First-principles data

| crystal | symmetry | method | atomic volume [A^3/atom] |
|---|---|---|---|
| Sc6Si2SbSe3 | C2/m | r2SCAN | 21.5 |
| In3Pd9Mn4 | I4/mmm | r2SCAN | 15.8 |